Simulation summary

Calculations on Rb2TeCl4I2 (space group I4/m) with PET-MAD-S 1.6 (machine-learned potential) yield a cell volume (Z = 2) of 651.4 Å³.
With SevenNet-l3i5 (machine-learned potential), we obtain for Sc4AlN5 (space group I4/mmm) a cell volume of 220.0 Å³, a number of formula units Z of 2 and a volume per atom of 11.00 Å³.
Calculations on Sn2AuSr6 (space group P21/c, No. 14) with r²SCAN yield a unit-cell volume (18 atoms) of 733.7 Å³ and a volume per atom of 40.76 Å³.
With MACE-MPA-0 (machine-learned potential), we obtain for Cu4ZrLu2Ca (space group R-3m, No. 166) a volume of the unit cell (hexagonal axes) of 474.3 Å³ and a number of atoms in the cell of 24.
Calculations on BiAs (space group Fm-3m, No. 225) with r2SCAN+rVV10 yield a unit cell volume (Z = 4) of 211.9 Å³ and a volume per atom of 26.49 Å³.
With PBEsol, we obtain for InSc2Mg (space group P4/mmm, No. 123) a cell volume of 87.22 Å³, a number of formula units Z of 1 and a volume per atom of 21.81 Å³.
Calculations on AuIn4Sb5 (space group Imm2, No. 44) with HSE12s yield a volume of the conventional unit cell of 675.2 Å³, a number of atoms in the cell of 20 and a volume per atom of 33.76 Å³.
With PET-OMat-S (machine-learned potential), we obtain for PtPdSi2 (space group P21/m) a conventional cell volume (8 atoms) of 121.7 Å³ and a volume per atom of 15.21 Å³.
With HSE06, we obtain for Ag2(ClO4)(SCN) (space group C2/c) a unit cell volume of 1316 Å³, a number of formula units Z of 8 and a volume per atom of 16.45 Å³.
With PBEsol, we obtain for Al4NiCo5Ta2 (space group I4/mmm, No. 139) a unit cell volume (Z = 2) of 290.7 Å³.
With HSE06, we obtain for OsBiO4 (space group P-1, No. 2) a cell volume (Z = 4) of 356.4 Å³ and a volume per atom of 14.85 Å³.
Calculations on Al2LiAgTe4 (space group I-4, No. 82) with PBEsol yield a volume of the unit cell of 474.1 Å³, a number of formula units Z of 2 and a volume per atom of 29.63 Å³.
With PBE, we obtain for NiCoAs2 (space group Pmma, No. 51) a unit cell volume (8 atoms) of 113.1 Å³.
Calculations on beta-MoB2 (space group R-3m) with r²SCAN yield a unit cell volume (hexagonal axes, 18 atoms) of 164.2 Å³.
Calculations on Er2SrBaSe4S (space group Cmcm, No. 63) with PBE yield a unit cell volume (Z = 4) of 1039 Å³.
With r²SCAN, we obtain for Sc5SnBi4 (space group I4/m) a unit-cell volume (20 atoms) of 536.9 Å³.
With r2SCAN+rVV10, we obtain for Ga3Ni3RuFe2Mn3 (space group Imm2, No. 44) a conventional cell volume (24 atoms) of 286.0 Å³.
With PBE+D3, we obtain for alpha-CoI2 (space group P-3m1, No. 164) a volume of the conventional unit cell (3 atoms) of 79.08 Å³.
With BEEF-vdW, we obtain for RhSc4Mg3 (space group P4/mmm, No. 123) a unit cell volume of 173.4 Å³ and a number of formula units Z of 1.
With MACE-MPA-0 (machine-learned potential), we obtain for Zn2CdCu3O6 (space group P3m1, No. 156) a cell volume (12 atoms) of 152.0 Å³ and a volume per atom of 12.67 Å³.
With r2SCAN+rVV10, we obtain for Rb2KLuBr6 (space group P21/c) a volume of the conventional unit cell of 716.8 Å³, a number of formula units Z of 2 and a volume per atom of 35.84 Å³.
With SCAN+rVV10, we obtain for BiSeCl (space group P63mc, No. 186) a conventional cell volume (6 atoms) of 177.0 Å³.
Calculations on Ga2SbP (space group P-4m2) with SCAN yield a conventional cell volume of 96.92 Å³, a number of atoms in the cell of 4 and a volume per atom of 24.23 Å³.
Calculations on MoW3 (space group P2/m, No. 10) with PBE yield a unit cell volume of 64.12 Å³ and a number of atoms in the cell of 4.